## amorphous 71.4SiO2·9.9Al2O3·18.7CaO
r2SCAN+rVV10 results
remark: a learned potential made the glass
density: 2.535 g/cm³
Young's modulus: 66.1 GPa
mean coordination of the cations: 4.38
mean bond length: 1.837 Å
formation energy: -3.08 eV/atom

## alpha-quartz SiO2 [P3221], N on O's site next to Zr on Si's site
PBE0 results
transition level above valence band (+2/+1): 1.94 eV
transition level above valence band (+1/0): 2.16 eV
transition level above valence band (0/-1): 3.97 eV

## monoclinic Cu2GeS3, sulfur vacancy (V_S), Wyckoff 4a (0.38, 0.42, 0.12), at the chemical potential limit that most favors the defect
r2SCAN with HSE06 band edges results
remark: further charges may be stable
formation energy with Fermi level in mid gap: 1.20 eV

## Nb-Au compound NbAu5 [Cmmm], uniaxial [001] strain of -0.8%
r2SCAN meta-GGA results
lowest optical phonon at the zone centre (negative if imaginary): 54.02 cm⁻¹

## ScInO3 [R-3], at 600 K
r2SCAN meta-GGA results
lattice thermal conductivity: 5.4 W/(m K)
isotopically pure lattice thermal conductivity: 5.4 W/(m K)
lattice thermal conductivity in 100 nm grains: 3.7 W/(m K)
lattice thermal diffusivity: 1.7 mm²/s
isochoric heat capacity: 3.17 MJ/(m³ K)
heat capacity weighted anharmonic linewidth percent of frequency: 3.9

## titanium nickel antimonide Ti3Ni4Sb4 [I-42m]
r2SCAN with spin–orbit coupling results
remark: The undoped crystal's own electrons and holes change the coefficient by 10 μV/K or more up to 10¹⁸ per cm³ at 600 K and up to 10²⁰ at 900 K, and the second set's often at heavier doping and lower temperature too. Those values, of which some even have their sign reversed, hang on the gap, and on giving electrons and holes the same relaxation time. HSE06 gives these bands a gap of 0.81 eV
undoped Seebeck coefficient (600 K): -25 μV/K
undoped Seebeck coefficient (900 K): -73 μV/K

## copper americium selenide CuAmSe2 [P3m1]
r2SCAN meta-GGA results
electrons per atom (filled shells, Cu 3d): 9.7
band centre from the Fermi level (filled shells, Cu 3d): -2.16 eV
electrons per atom (filled shells, Am 6d): 2.0
electrons per atom (filled shells, Am 5f): 6.5
band centre from the Fermi level (filled shells, Am 5f): -0.67 eV
electrons per atom (filled shells, Se 4p): 4.5

## Ti-Ru-Ga compound TiRuGa [I4mm]
r2SCAN meta-GGA results
electrons per atom (filled shells, Ga 4p): 2.3
band centre from the Fermi level (filled shells, Ga 4p): -3.63 eV

## kukharenkoite Ba2Ce(CO3)3F
r2SCAN+U and HSE06 results
static permittivity: 10

## GdOI [P4/nmm]
r2SCAN+rVV10 results
energy above hull: 0.0 meV/atom
cohesive energy: 5.86 eV/atom
density: 6.90 g/cm³
formation energy with spin-orbit coupling: -2.986 eV/atom

## (NH4)2PdCl6 [Fm-3m]
r2SCAN+rVV10 shifted to the HSE06 gap results
direct absorption at 589 nm: 0.00 per μm
efficiency of an ideal solar cell 0.5 μm thick by direct absorption: 7.4 %

## protactinium tin bromide PaSn2Br8 [C2/m]
r2SCAN+rVV10 shifted to the HSE06 gap results
refractive index at long wavelengths: 1.99
electronic permittivity: 3.94
refractive index at 589 nm: 2.04
birefringence at long wavelengths: 0.135
birefringence at 589 nm: 0.153
Abbe number: 24

## hafnium nickel antimonide HfNi6Sb [P4/mmm]
TM results
energy of formation: -0.4 eV per atom

## a-Ge36Te19Se45
r2SCAN with HSE06's shift results
remark: a learned potential made the glass
refractive index at 1550 nm: 3.088

## Pt-Zn-Sn compound Pt12ZnSn3 [P4/mmm]
r2SCAN meta-GGA results
electrons per atom (filled shells, Sn 5p): 2.5
band centre from the Fermi level (filled shells, Sn 5p): -5.27 eV

## Mg-Ti-Ir-Al compound MgTiIrAl [F-43m]
HSE06 hybrid DFT results
electronic permittivity: 17.3
refractive index: 4.16
birefringence: 0.000
reflectance below the gap: 0.375
electronic polarisability: 12.1 Å³ per formula unit

## strontium aluminum arsenide Sr3AlAs3 [Cmce], lithium substitutional on strontium (Li_Sr), 8f site at (0, 0.17, 0.15), most favorable growth conditions for the defect
r2SCAN+rVV10 with HSE06 band edges results
remark: further charges may be stable
formation energy with Fermi level in mid gap: 0.88 eV

## barium yttrium magnesium oxide BaY2MgO5 [Immm]
HSE06 hybrid DFT results
electronic permittivity: 3.80
refractive index: 1.95
birefringence: 0.023
reflectance below the gap: 0.104
electronic polarisability: 14.3 Å³ per formula unit

## MgTi2In2 [P4/mbm]
r2SCAN meta-GGA results
volume: 21 Å³ per atom

## ordered Hg0.75Cd0.25Te [P-43m]
r2SCAN+rVV10, with independent particles results
film's extinction coefficient k at 365 nm: 1.26
film's refractive index n at 365 nm: 2.67

## magnesium (0001) deposited on beryllium (0001)
r2SCAN+rVV10 results
work of separation: 2.02 J/m²
shortest distance across: 2.44 Å
contact potential: -1.60 eV

## Sc-Rh-Zn compound Sc5RhZn4 [P4/mmm]
r2SCAN meta-GGA results
colour CIELAB (L*): 74
colour CIELAB (a*): 1
colour CIELAB (b*): 3
colour CIELAB (C*): 3

## Hf-Mo-Ru compound Hf5MoRu4 [P4/mmm]
r2SCAN meta-GGA results
interband ε2 (0.5 eV): 45
interband ε2 (0.75 eV): 28
interband ε2 (1 eV): 18
interband ε2 (1.25 eV): 20
interband ε2 (1.5 eV): 25
interband ε2 (2 eV): 25

## V-Rh compound V7Rh6 [R-3m]
DFT (PBEsol) results
volume: 14 Å³ per atom